Simulation summary

crystal & space group & theory & result \\
\hline
Ta$_3$GeN & Cmcm & DFT-r2SCAN & NN Ta–N separation 2.11 Å; NN Ta–Ge separation 2.63 Å \\
Ba$_3$SiS$_5$ & Pnma & r2SCAN+rVV10 & NN Si–S separation 2.10 Å; NN Ba–S separation 3.07 Å \\
Rh$_3$Ti & P6$_3$/mmc & DFT-r2SCAN & Rh–Rh nearest-neighbor distance 2.68 Å; NN Ti–Rh separation 2.68 Å \\
PbRuP$_2$O$_8$ & C2/m & DFT-r2SCAN & NN P–O separation 1.51 Å; NN Ru–O separation 1.94 Å; NN Pb–O separation 2.60 Å \\
Cu$_{14}$IrNi & Amm2 & DFT-r2SCAN & Cu–Cu nearest-neighbor distance 2.51 Å; NN Ni–Cu separation 2.52 Å; NN Ir–Cu separation 2.54 Å \\
BiY$_6$Sb$_3$Te$_2$ & C2/m & r2SCAN+rVV10 & NN Y–Sb separation 3.04 Å; NN Y–Bi separation 3.12 Å; NN Y–Te separation 3.13 Å \\
BiAgLi$_2$Br$_6$ & C2 & r2SCAN+rVV10 & NN Li–Br separation 2.72 Å; NN Ag–Br separation 2.84 Å; NN Bi–Br separation 2.86 Å \\
bcc Li & - & DFT-r2SCAN & Li–Li nearest-neighbor distance 3.01 Å \\
InAg$_3$F$_7$ & Cm & DFT-r2SCAN & NN In–F separation 2.10 Å; NN Ag–F separation 2.23 Å \\
Mg$_7$Ba$_2$H$_{18}$ & P$\bar{1}$ & DFT-r2SCAN & NN Mg–H separation 1.86 Å; NN Ba–H separation 2.67 Å \\
NaKRbBr$_3$ & P2$_1$/m & r2SCAN+rVV10 & NN Na–Br separation 2.87 Å; NN K–Br separation 3.25 Å; NN Rb–Br separation 3.43 Å \\
CeHIBr & P$\bar{3}$m1 & r2SCAN+rVV10 & NN Ce–H separation 2.37 Å; NN Ce–Br separation 3.04 Å; NN H–I separation 3.21 Å \\
RaPtCm2O5 & P4/mbm & DFT-r2SCAN & NN Pt–O separation 2.02 Å; d$_{NN}$(Cm–O) 2.31 Å; NN Ra–O separation 2.99 Å \\
SnNb$_5$ & Cmmm & DFT-r2SCAN & Nb–Nb nearest-neighbor distance 2.83 Å; NN Nb–Sn separation 2.89 Å \\
CoPdSb2 & P-3m1 & DFT-r2SCAN & NN Co–Sb separation 2.58 Å; NN Co–Pd separation 2.70 Å \\
Ag$_2$Pt$_3$Sr & P6/mmm & DFT-r2SCAN & Pt–Pt nearest-neighbor distance 2.74 Å; NN Pt–Ag separation 2.76 Å; NN Sr–Ag separation 3.16 Å \\
CsBe$_2$BO$_3$F$_2$ & R32 & DFT-r2SCAN & NN B–O separation 1.37 Å; NN Be–F separation 1.53 Å; NN Cs–F separation 2.97 Å \\
C$_{19}$H$_{16}$CrO$_3$Si & P$\bar{1}$ & r2SCAN+rVV10 & NN H–C separation 1.08 Å; NN C–O separation 1.16 Å; C–C nearest-neighbor distance 1.22 Å; NN Cr–C separation 1.82 Å; NN Si–C separation 1.82 Å \\
Cs$_4$PaO$_{11}$C$_3$ & C2/c & DFT-r2SCAN & NN C–O separation 1.25 Å; NN Pa–O separation 1.91 Å; NN Cs–O separation 3.03 Å \\
PdKH$_2$Cl$_8$ & P$\bar{1}$ & r2SCAN+rVV10 & NN H–Cl separation 1.32 Å; NN Pd–Cl separation 2.32 Å; NN K–Cl separation 3.14 Å \\
Ir$_2$RhBa$_8$ & C2/m & r2SCAN+rVV10 & NN Ba–Ir separation 2.76 Å; NN Ba–Rh separation 2.91 Å \\
SnCuU & P6$_3$/mmc & DFT-r2SCAN & NN Cu–Sn separation 2.63 Å; NN U–Cu separation 3.24 Å \\
Ga$_4$ZnCu & I4/mcm & DFT-r2SCAN & NN Cu–Zn separation 2.47 Å; NN Cu–Ga separation 2.61 Å \\
MnFe4SiB2 & I4/mcm & DFT-r2SCAN & B–B nearest-neighbor distance 1.88 Å; NN Fe–B separation 2.15 Å; NN Mn–B separation 2.22 Å; NN Fe–Si separation 2.36 Å \\
CrNi5Al6 & Cmmm & DFT-r2SCAN & NN Ni–Al separation 2.44 Å; NN Cr–Al separation 2.56 Å \\
Hf$_2$LaN$_3$ & P$\bar{3}$m1 & DFT-r2SCAN & NN Hf–N separation 2.18 Å; NN La–N separation 2.67 Å \\
CsV(C$_2$O$_4$)$_2$·6H$_2$O & C2/m & r2SCAN+U+rVV10 & NN H–O separation 0.98 Å; NN C–O separation 1.23 Å; NN V–O separation 1.95 Å; NN Cs–O separation 3.19 Å \\
PuY$_4$Se$_5$ & Immm & DFT-r2SCAN & NN Y–Se separation 2.86 Å; NN Pu–Se separation 2.90 Å \\
Cu3S2Cl2 & P2/m & DFT-r2SCAN & S–S nearest-neighbor distance 2.10 Å; NN Cu–S separation 2.22 Å; NN Cu–Cl separation 2.29 Å \\
NiCo$_8$Fe$_2$ & C2/m & DFT-r2SCAN & NN Fe–Co separation 2.43 Å; Co–Co nearest-neighbor distance 2.46 Å; NN Co–Ni separation 2.46 Å \\
Cr$_3$Mo$_2$B$_2$ & C2/m & DFT-r2SCAN & B–B nearest-neighbor distance 1.83 Å; NN Cr–B separation 2.16 Å; NN Mo–B separation 2.30 Å \\
V$_2$PmPrO$_8$ & I$\bar{4}$m2 & DFT-r2SCAN & NN V–O separation 1.71 Å; NN Pm–O separation 2.41 Å; NN Pr–O separation 2.43 Å \\